* V₅CaO₇ (P2₁/c, no. 14): hybrid DFT (HSE06) max. abs. magnetic moment per V atom (within atomic spheres) 2.12 μ_B
* SrFe₃O₁₃P₃ (P2₁/m, no. 11): hybrid DFT (HSE06) max. abs. magnetic moment per Fe atom (within atomic spheres) 4.07 μ_B, max. abs. magnetic moment per O atom (within atomic spheres) 0.13 μ_B
* Cu₃S₂ (R32, no. 155): hybrid DFT (HSE06) max. abs. magnetic moment per S atom (within atomic spheres) 0.19 μ_B, max. abs. magnetic moment per Cu atom (within atomic spheres) 0.18 μ_B
* RuIrS4 (P21/c): hybrid DFT (HSE06) max. abs. magnetic moment per S atom (within atomic spheres) 0.21 μ_B
* OsFeTlO₆ (P312, no. 149): hybrid DFT (HSE06) max. abs. magnetic moment per Fe atom (within atomic spheres) 3.99 μ_B, max. abs. magnetic moment per Os atom (within atomic spheres) 0.90 μ_B
* AgCeFr₂I₆ (Fm3̄m, no. 225): hybrid DFT (HSE06) max. abs. magnetic moment per Ce atom (within atomic spheres) 1.01 μ_B
* PdNaBr₄ (P2₁/c, no. 14): hybrid DFT (HSE06) max. abs. magnetic moment per Pd atom (within atomic spheres) 0.53 μ_B, max. abs. magnetic moment per Br atom (within atomic spheres) 0.16 μ_B
* Zn2NiIrO6 (P21/c): hybrid DFT (HSE06) max. abs. magnetic moment per Ni atom (within atomic spheres) 1.68 μ_B, max. abs. magnetic moment per Ir atom (within atomic spheres) 1.13 μ_B, max. abs. magnetic moment per O atom (within atomic spheres) 0.24 μ_B